Task: estimate the r2SCAN shifted to the HSE06 gap result for Ba3Tb2O5Cl2 (I4/mmm, no. 139).
Answer: n_o(589 nm) 1.90 and n (E ∥ c, λ = 589 nm) 1.91

Task: estimate the r2SCAN result for VFe2Ir (P4/mmm).
Answer: unscreened Drude plasma energy 4.90 eV, lowest principal unscreened plasma frequency 4.84 eV, lowest-energy plasmon 21.10 eV, solar absorptivity of the opaque material 37 %, visible transmittance T_vis at a film thickness of 10 nm 9 % and hyperbolic spectral bandwidth Δ(ħω) 0.00 eV